Crystal & Symmetry & Functional & Result \\
\hline
AgYCa$_{2}$Te$_{4}$ & #10 & r2SCAN+rVV10 & unit-cell volume (Z = 1) 242.7 Å³ \\
Zn$_{4}$CdTe$_{5}$ & #82 & PET-OMat-S (machine-learned potential) & unit-cell volume 615.9 Å³; number of atoms in the cell 20 \\
Ag$_{8}$Ge & #139 & HSE & unit-cell volume 318.2 Å³; number of atoms in the cell 18 \\
Sc2AlGaO6 & Cm & GGA-PBE & unit-cell volume 226.5 Å³; number of atoms in the cell 20 \\
Hf2Pd3Au4 & C2/m & r²SCAN & unit-cell volume (18 atoms) 304.5 Å³ \\
Ta$_{2}$NbHfC$_{4}$ & #10 & optB86b-vdW & unit-cell volume 91.72 Å³; number of formula units Z 1; volume per atom 11.46 Å³ \\
InRh$_{8}$ & #139 & PET-OMat-S (machine-learned potential) & unit-cell volume 265.2 Å³; number of formula units Z 2 \\
Co$_{4}$Nb$_{2}$Ta$_{2}$SiGe$_{3}$ & #121 & HSE & unit-cell volume 355.8 Å³; number of formula units Z 2 \\